We ran r2SCAN with HSE06 band edges on a Se vacancy (V<sub>Se</sub>) in wurtzite beryllium selenide in P6<sub>3</sub>mc (in the growth that favours it most) (remark: further charges may be stable) and found that its ΔH<sub>f</sub> (E<sub>F</sub> = E<sub>VBM</sub> + E<sub>g</sub>/2) is 3.35 eV.
We ran r2SCAN+rVV10 on SbBF<sub>8</sub> in P2<sub>1</sub>/c and found that its mean atomic volume is 12.8 Å^3/atom.
We ran r2SCAN+U on a (001)-oriented CoV<sub>2</sub>O<sub>10</sub>P<sub>2</sub> surface in P2<sub>1</sub>/c (outermost layer O, subsurface half a plane of P and 2 O, from the bulk band edges) and found that its CBM depth below vacuum is 5.27 eV.
When Zn<sub>3</sub>FeTi<sub>8</sub> in P4/mmm is calculated with DFT (r2SCAN), the interband part of Im ε(ω) at a photon energy of 3 eV is 15 and the interband part of Im ε(ω) at a photon energy of 5 eV is 6.3.